1. R-3m RbErO2(10-11) on I-42d MgGeP2(110): r²SCAN+rVV10 with HSE06 band edges (remark: 4f levels left out) VBM of the film relative to the substrate -2.61 eV, CBM of the film relative to the substrate 0.393 eV
2. P4/nmm CaHCl(001) on Cmcm Ta3N5(110): r²SCAN+rVV10 with HSE06 band edges VBM of the film relative to the substrate -1.28 eV, CBM of the film relative to the substrate 1.41 eV